With r²SCAN+rVV10, we obtain for ZnCr2ZrSe6 (Pmc2_1) a cell volume V of 1774 Å³, a number of atoms in the cell of 80 and a volume per atom of 22.17 Å³.

Calculations on Ga2GeTe (R3m) with LDA yield a cell volume V (hexagonal axes, 12 atoms) of 305.8 Å³.

With r²SCAN, we obtain for LaCoGe3 (I4mm) a cell volume V (Z = 2) of 185.3 Å³.

Calculations on CsZn4BiAs2 (P4/mmm) with r²SCAN+rVV10 yield a cell volume V of 197.8 Å³, a number of atoms in the cell of 8 and a volume per atom of 24.73 Å³.

Calculations on CoO(OH) (R3m) with r²SCAN yield a cell volume V (hexagonal axes, Z = 3) of 92.28 Å³ and a volume per atom of 7.690 Å³.

With LDA, we obtain for InTe (P6_3/mmc) a cell volume V of 271.5 Å³ and a number of atoms in the cell of 8.

With r²SCAN, we obtain for Cs2Na3TaO5 (C2/c) a cell volume V (Z = 4) of 746.2 Å³.

With r²SCAN, we obtain for tetragonal V5Si3 a cell volume V of 410.6 Å³ and a number of atoms in the cell of 32.

With GGA-PBE, we obtain for spinel HgCr2S4 a cell volume V of 1105 Å³ and a number of formula units Z of 8.

With r²SCAN+U, we obtain for SrLa3ZnNiO8 (P4mm) a cell volume V (Z = 1) of 187.3 Å³.

With HSE03, we obtain for ScMo5 (P4/mmm) a cell volume V (Z = 1) of 97.66 Å³ and a volume per atom of 16.28 Å³.

Calculations on YPt2Al3 (C2/m) with r²SCAN yield a cell volume V (36 atoms) of 646.9 Å³ and a volume per atom of 17.97 Å³.

With SevenNet-0 (machine-learned potential), we obtain for Sc4GeO8 (C2/m) a cell volume V (26 atoms) of 318.9 Å³.

With GGA-PBEsol, we obtain for Zn2AlIn3Si2N8 (C2) (remark: doubtful: it relaxed to a cell whose proportions differ from the given one's by over 8%) a cell volume V (32 atoms) of 386.2 Å³.

With HSE06, we obtain for BeSiO3 (Ibam) a cell volume V (Z = 8) of 424.4 Å³.

With r²SCAN, we obtain for Hg2Cd4S3Se3 (P3m1) a cell volume V of 328.7 Å³, a number of atoms in the cell of 12 and a volume per atom of 27.39 Å³.